Simulation summary

- Ga2Al2TeSe2S [Pm, no. 6]: r²SCAN+D3(BJ) density 4.129 g/cm³, mean distance to the nearest neighbour 2.424 Å, lattice constant a 6.542 Å, lattice constant b 3.789 Å, lattice constant c 8.596 Å, β of the conventional cell 105.3 °
- WTa5 [P4/mmm, no. 123]: r2SCAN meta-GGA plasma frequency 7.23 eV, rms Fermi velocity 5.89 ×10⁵ m/s, resistivity times mean free path 5.82 ×10⁻¹⁶ Ω m², lowest plasma frequency 5.58 eV, highest plasma frequency 7.93 eV, resistivity times mean free path along best axis 4.77 ×10⁻¹⁶ Ω m²
- rhombohedral KErTe2 (10-14)/tetragonal AlGaAs2 (112) [zincblende (110)] junction: r²SCAN+rVV10 with HSE06 band edges (remark: 4f levels left out) valence offset (film less substrate) 0.04 eV, conduction offset (film less substrate) -0.06 eV
- BiAg2BaAs [P4/nmm, no. 129]: r²SCAN+rVV10 (remark: metallic, and in good metals electrons carry most of the heat) bulk over shear modulus 2.34, longitudinal sound speed 3.39 km/s, transverse sound speed 1.77 km/s, mean sound speed 1.98 km/s, Debye temperature 199 K, minimum lattice thermal conductivity 0.44 W/(m K)
- PbGe3Si2N8 [R-3m, no. 166]: GGA-PBEsol lowest optical phonon at the zone centre (negative if imaginary) 80.71 cm⁻¹
- Be4Zn4S5Se3 [P3m1]: r2SCAN meta-GGA lowest optical phonon at the zone centre (negative if imaginary) 35.67 cm⁻¹, mean lattice thermal conductivity at 300 K 15.08 W/(m K), lattice thermal conductivity across the c axis at 300 K 17.79 W/(m K), mean lattice thermal conductivity at 300 K with a single isotope of each element 16.28 W/(m K)
- Ti2TaGe [P4/mmm]: r2SCAN meta-GGA shear modulus 46.7 GPa, Young's modulus 127 GPa, Poisson ratio 0.36, density 8.87 g/cm³, hydrostatic bulk modulus 150 GPa, universal anisotropy index 6.0
- Ag2MoO4 [Fd-3m]: r2SCAN meta-GGA electron Frohlich coupling 2.26, electron polaron binding 78 meV, electron polaron mass 1.4 m_e, hole Frohlich coupling 4.01, hole polaron binding 143 meV, hole polaron mass 7.7 m_e